DFT-HSE06 run on Ca2AcPaSb4 [P2/m] finished: calculated minimum direct energy gap = 0.54 eV, calculated band gap including spin-orbit coupling = 0.32 eV, calculated direct band gap with SOC = 0.32 eV